## P6_3/mmc MoS2(0001)/P6_3mc BeO(0001)A
r²SCAN+rVV10 with HSE06 band edges results
valence-band edge of MoS2 above that of BeO: 1.75 eV
conduction-band edge of MoS2 above that of BeO: -6.40 eV

## GaLa5Zn4 [P4/mmm, no. 123]
r²SCAN results
μ_0M: 0.018 T
spin polarization at E_F: 7 %

## S4SnZn2 [I-42m, no. 121]
r²SCAN results
electron polaron coupling constant α: 0.635
e⁻ polaron binding energy: 23 meV
electron effective mass including polaronic renormalisation: 0.31 m_0
hole Fröhlich coupling constant: 1.16
h⁺ polaron binding energy: 43 meV
mean longitudinal optical phonon energy: 37 meV

## GaInSSe [Pmn2_1, no. 31], (100) surface plane, 7.8 Å slab
GGA-PBEsol results
surface ionization potential: 5.53 eV

## CdSe2Te3Zn4 [R3m, no. 160]
PET-OMat-S (machine-learned potential) results
lowest zone-center optical phonon frequency (negative if imaginary): 25.72 1/cm

## BaO3Sn2 [Pnn2, no. 34]
r²SCAN results
DOS effective mass m_d* of the conduction band: 0.60 m_0
effective density of states in the conduction band at 300 K: 1.2e+19 per cm³
energy distance from the lowest conduction band to the next: 0.40 eV
effective mass of holes: 0.79 m_0
hole DOS mass m_dh: 1.1 m_0
VB effective density of states at 300 K: 3e+19 per cm³

## Fe2Hf4In5 [P2/m, no. 10]
r²SCAN results
size of the spin moment per hafnium atom with spin-orbit interaction included: 0.14 μB
size of the spin moment per iron atom with spin-orbit interaction included: 1.47 μB
total spin moment (SOC included): 1.70 μB per formula unit

## Br2Sr2Te [R-3m, no. 166], sheet, 3L
HSE06+D3 results
remark: doubtful: the cell may not be fully relaxed
cleavage energy: 0.14 J/m2

## HfRu5Si2Zr2 [P4/mbm, no. 127]
r²SCAN results
real part of the dielectric constant at a wavelength of 633 nm: 14
Im(ε) at 633 nm: 26

## Mn3SbTi2 [P-3m1, no. 164], double counting: fixed, bands: pbesol, kelvin: 600
PBEsol+DMFT at 600 K with a fixed double counting, paramagnetic results
paramagnetic DMFT band gap: 0.0 eV
DFT+DMFT mass enhancement factor: 1.79
DMFT-calculated electronic heat capacity coefficient per f.u.: 25.8 mJ/(mol K²)
largest long-lived local moment along one axis in paramagnetic DMFT: 0.96 μB
maximum DMFT instantaneous local moment √⟨m_z²⟩: 2.12 μB

## C4Mg3N8Zn [C2, no. 5]
HSE results
remark: doubtful
orientationally averaged effective hole mass (harmonic average): 2.136 m_0

## N3Sc2Y [Immm, no. 71]
r²SCAN results
energy above the convex hull: 62 meV per atom
cohesion energy: 6.47 eV/atom
crystal density: 4.89 g/cc

## Ga2In3PSb4 [R3m, no. 160], (11-20) surface plane, 8.8 Å slab
HSE results
E_vac − E_CBM: 3.74 eV

## GeI4RbTl [I4mm, no. 107]
r²SCAN+rVV10 results
energy above the convex hull: 62 meV per atom
cohesion energy: 2.65 eV/atom
crystal density: 4.90 g/cc
DFT+SOC formation energy: -0.746 eV/atom

## S3Sb4 [R-3m, no. 166], (0001) surface plane, outermost layer Sb, subsurface Sb and S
r²SCAN+rVV10 results
E_surf: 0.21 J/m2

## MgS3Sc2 [Pnma, no. 62]
r²SCAN results
ε_2^inter(0.5 eV): 32
ε_2^inter(0.75 eV): 23
ε_2^inter(1 eV): 8.3
ε_2^inter(1.25 eV): 4.5
ε_2^inter(1.5 eV): 3.7
ε_2^inter(2 eV): 2.2